First-principles data

AlGaZnSeTe3 [P1] / SevenNet-l3i5 (machine-learned potential) / bulk modulus 31 GPa
BaMn2PN [Cmcm] / r2SCAN / electron mass (along c) 0.55 m_e / electron mass (along a) 0.75 m_e / electron mass (along b) 3.6 m_e
orthorhombic Bi2Se3, vanadium-on-Bi substitution, site 4c at 0.34 0.25 0.96, in the growth that favours it most / r²SCAN+rVV10 with HSE06 band edges / formation energy with Fermi level in mid gap 1.20 eV
Co21Mo2B6 [Fm-3m] / r2SCAN / electrons per atom (filled shells, Mo 4d) 5.3 / band centre from the Fermi level (filled shells, Mo 4d) -3.39 eV / electrons per atom (filled shells, Co 3d) 7.8 / band centre from the Fermi level (filled shells, Co 3d) -2.65 eV / electrons per atom (filled shells, B 2p) 2.9 / band centre from the Fermi level (filled shells, B 2p) -4.78 eV